{"compound": "tetragonal Ca2CoSi2O7", "space_group": "P-42_1m", "method": "r2SCAN+U", "remark": "has imaginary modes", "most imaginary phonon frequency [cm-1]": -29, "highest phonon frequency [cm-1]": 1085, "highest longitudinal phonon frequency at gamma [cm-1]": 1080}
{"compound": "SrLaCuAlO5", "space_group": "Pbcm", "method": "r2SCAN", "remark": "has imaginary modes", "most imaginary phonon frequency [cm-1]": -22, "highest phonon frequency [cm-1]": 920}
{"compound": "trigonal Bi4SiSe7", "space_group": "P-3m1", "method": "r2SCAN+rVV10", "remark": "has imaginary modes", "most imaginary phonon frequency [cm-1]": -101, "highest phonon frequency [cm-1]": 248, "highest longitudinal phonon frequency at gamma [cm-1]": 248}
{"compound": "monoclinic NiSb(PO4)2", "space_group": "P2_1/m", "method": "r2SCAN+U", "remark": "has imaginary modes", "most imaginary phonon frequency [cm-1]": -191}
{"compound": "D019 Fe3Ga", "space_group": "P6_3/mmc", "method": "r2SCAN", "remark": "has imaginary modes", "most imaginary phonon frequency [cm-1]": -27, "highest phonon frequency [cm-1]": 305}
{"compound": "tetragonal Mn3FeAl4", "space_group": "P4/mmm", "method": "r2SCAN", "remark": "has imaginary modes", "most imaginary phonon frequency [cm-1]": -79, "highest phonon frequency [cm-1]": 375}
{"compound": "Ga2Ge2O7", "space_group": "P21/c", "method": "r2SCAN", "remark": "has imaginary modes", "most imaginary phonon frequency [cm-1]": -32, "highest phonon frequency [cm-1]": 1079, "highest longitudinal phonon frequency at gamma [cm-1]": 1079}
{"compound": "monoclinic SrSn2F6", "space_group": "C2/c", "method": "r2SCAN", "remark": "has imaginary modes", "most imaginary phonon frequency [cm-1]": -11, "highest phonon frequency [cm-1]": 482, "highest longitudinal phonon frequency at gamma [cm-1]": 482}
{"compound": "orthorhombic BaPtP2O7", "space_group": "Pnma", "method": "r2SCAN", "remark": "has imaginary modes", "most imaginary phonon frequency [cm-1]": -20, "highest phonon frequency [cm-1]": 1262, "highest longitudinal phonon frequency at gamma [cm-1]": 1262}
{"compound": "monoclinic SnTe2S6", "space_group": "C2/m", "method": "r2SCAN+rVV10", "remark": "has imaginary modes", "most imaginary phonon frequency [cm-1]": -82, "highest phonon frequency [cm-1]": 334, "highest longitudinal phonon frequency at gamma [cm-1]": 332}
{"compound": "tetragonal tungsten(VI) oxide", "space_group": "P-42_1m", "method": "r2SCAN", "remark": "has imaginary modes", "most imaginary phonon frequency [cm-1]": -32, "highest phonon frequency [cm-1]": 1072, "highest longitudinal phonon frequency at gamma [cm-1]": 1031}
{"compound": "orthorhombic silver(II) fluoride", "space_group": "Cmce", "method": "r2SCAN", "remark": "has imaginary modes", "most imaginary phonon frequency [cm-1]": -29, "highest phonon frequency [cm-1]": 513, "highest longitudinal phonon frequency at gamma [cm-1]": 513}
{"compound": "orthorhombic Zr(O2)(SO4)", "space_group": "Pnma", "method": "r2SCAN", "remark": "has imaginary modes", "most imaginary phonon frequency [cm-1]": -112, "highest phonon frequency [cm-1]": 1281}